Calculated properties

compound	theory	remark	Φ_m,vac (separated metal slab) [eV]	ideal work of separation with unrelaxed surfaces [J/m^2]
Hf3Pt on amorphous ZrO2	r2SCAN meta-GGA	a learned potential made the glass	3.644	4.421